First-principles data

According to OFR2, Al4CoPtRh2 [R-3m, no. 166] has a net magnetic moment of 1.43 μB/formula unit.

According to DFT (r2SCAN), ScYLi2C2 [P-4m2, no. 115] has a total magnetic moment of 0.00 μB/formula unit.

At the DFT (r2SCAN) level, ThCu2As2 [Pnma] shows a net moment of 0.00 μB/formula unit.

According to DFT (r2SCAN), NbAsS2 [R-3m] has a total magnetic moment per formula unit of 0.00 μB.

According to DFT (r2SCAN), Mg2VCO2 [I4/mmm] has a magnetic moment per formula unit of 0.00 μB.

At the DFT (r2SCAN) level, cubic Li3Bi [Fm-3m] shows a total magnetic moment of 0.00 μB/formula unit.

According to r2SCAN+U, Ca3SnV4P8O32 [Cm, no. 8] has a net magnetic moment of 0.00 μB per formula unit.

According to hybrid DFT (HSE06), InCu4Mn [F-43m, no. 216] has a magnetic moment per formula unit of 4.49 μB.

At the DFT-LDA level, Zn2VGe [P4/mmm, no. 123] shows a total spin moment of 0.00 μB per formula unit.

At the DFT (PBE) level, Zn2Co9La [R-3m, no. 166] (remark: another spin order may be lower) shows a magnetic moment per formula unit of 13.16 μB.

According to DFT (r2SCAN), IrOs2HfB [P4/mmm, no. 123] has a M_tot of 0.00 μB per formula unit.

At the r2SCAN+rVV10 level, HfGe2MoTe3O2F16 [C2, no. 5] shows a magnetic moment per formula unit of 0.00 μB.

According to DFT (r2SCAN), Ba4SrH4(CN2)3 [Pba2, no. 32] has a net magnetic moment of 0.00 μB per formula unit.

At the DFT (r2SCAN) level, SnRbF3 [P63mc, no. 186] shows a total spin moment of 0.00 μB per formula unit.

According to r2SCAN+rVV10, Cr2S2IBr [Pmm2, no. 25] has a magnetic moment of 6.0 μB per formula unit.

According to hybrid DFT (HSE06), Nb2BaO6 [Pmma, no. 51] has a total spin moment of 0.00 μB per formula unit.

At the DFT (PBE) level, Ni2CoRu [Cc, no. 9] (remark: another spin order may be lower) shows a total magnetic moment of 2.99 μB per formula unit.

At the DFT (r2SCAN) level, Ca2Sr2As2O [I4/mmm, no. 139] shows a M_tot of 0.00 μB per formula unit.

At the DFT (PBE) level, LiNaH2 [R-3m, no. 166] shows a magnetic moment per formula unit of 0.00 μB.

At the DFT (r2SCAN) level, Re2La3O10 [C2/m, no. 12] (remark: the magnetic order is undecided) shows a M_tot of 0.00 μB per formula unit.

At the r2SCAN+U level, AlFe2YSr2O7 [Ima2, no. 46] shows a net magnetisation per formula unit of 0.00 μB.

At the DFT (r2SCAN) level, Th3GeO4 [R-3m] shows a total spin moment of 0.00 μB per formula unit.

According to DFT (r2SCAN), BaMnO2 [C2/c] has a M_tot of 0.00 μB per formula unit.

At the r2SCAN+rVV10 level, orthorhombic MgGeN2 shows a total spin moment per formula unit of 0.00 μB.

According to DFT (PBEsol), Cu2Ce2Mg [P4/mbm, no. 127] (remark: other calculations of this phase find no net moment) has a magnetic moment of 0.65 μB per formula unit.

At the WC level, NiPd [R-3m, no. 166] shows a net moment per formula unit of 1.07 μB.

According to DFT (PBEsol), Ni3SeS [R3, no. 146] has a magnetic moment of 0.00 μB per formula unit.

At the DFT (PBEsol) level, FeCaPbN2 [C2/m, no. 12] (remark: another spin order may be lower) shows a total spin moment of 1.75 μB per formula unit.

At the DFT (r2SCAN) level, VHf5C6 [C2/m, no. 12] shows a magnetic moment of 0.00 μB per formula unit.

At the DFT (r2SCAN) level, Mn2RaN2 [I4/mmm, no. 139] shows a total magnetic moment of 0.00 μB/formula unit.

According to DFT (r2SCAN), CsMnAs [P4/nmm] has a magnetic moment of 0.00 μB/formula unit.

At the DFT (r2SCAN) level, Al3Hf8Y [P4/mmm, no. 123] shows a net moment of 0.00 μB/formula unit.